Computed values

## Au4S3 in I41/amd
PET-OMat-S (machine-learned potential) results
volume of the unit cell: 678.5 Å³
number of atoms in the cell: 28
volume per atom: 24.23 Å³

## Si2GeO6 in C2
rigid-ion Morse (force field) results
volume of the unit cell: 247.3 Å³
number of formula units Z: 2

## BiI in F-43m
rev-vdW-DF2 results
volume of the unit cell: 419.4 Å³
number of atoms in the cell: 8

## MgScTiCSn in Pmmm
SevenNet-0 (machine-learned potential) results
volume of the unit cell (5 atoms): 85.25 Å³
volume per atom: 17.05 Å³

## Na₂TlAgBr₆ in R3
r2SCAN+rVV10 results
volume of the unit cell (hexagonal axes): 864.3 Å³
number of atoms in the cell: 30

## SrTiO₃ in Amm2
rigid-ion Morse (force field) results
remark: doubtful
volume of the unit cell: 120.7 Å³
number of formula units Z: 2

## Lu₄NiP in P4/mcc
PBE results
volume of the unit cell: 267.6 Å³
number of atoms in the cell: 12

## Sr2Pt4As2P in I-4m2
r2SCAN results
volume of the unit cell: 358.2 Å³
number of formula units Z: 2

## Hf₂Pd₂AlSb in I4̄2d
r2SCAN results
volume of the unit cell: 487.2 Å³
number of formula units Z: 4
volume per atom: 20.30 Å³

## ZnIn₈ in I4/mmm
PBEsol results
volume of the unit cell: 433.1 Å³
number of atoms in the cell: 18

## AlGaO₃ in Cm
SCAN results
volume of the unit cell: 277.6 Å³
number of atoms in the cell: 20
volume per atom: 13.88 Å³

## Zr2CCl2 in P-3m1
r2SCAN+rVV10 results
volume of the unit cell: 91.55 Å³
number of formula units Z: 1
volume per atom: 18.31 Å³